{"formula": "ordered TaGa0.5Al0.5", "sg": "No. 63", "xc": "r2SCAN meta-GGA", "reflectance (450 nm) [%]": 50, "reflectance (550 nm) [%]": 52, "reflectance (633 nm) [%]": 54, "reflectance (650 nm) [%]": 54}
{"formula": "BiMg2O6P", "sg": "No. 62", "case": "Bi_Mg, 4c position, (x, y, z) = (0.41, 0.25, 0.8)", "xc": "r2SCAN with HSE06 band edges", "remark": "further charges may be stable", "transition level above valence band (+1/-1) [eV]": 4.14, "transition level below conduction band (+1/-1) [eV]": 0.94}
{"formula": "CoC4N2H4Cl2", "sg": "No. 65", "case": "(021)-oriented surface, terminated by 2 H, with C2Cl beneath", "xc": "r2SCAN+rVV10", "outer atoms move out from slab middle (H) [Å]": -0.23}
{"formula": "InBiS2", "sg": "No. 12", "xc": "r2SCAN+rVV10", "colour CIELAB (L*)": 66, "colour CIELAB (a*)": -1, "colour CIELAB (b*)": -2, "colour CIELAB (C*)": 3}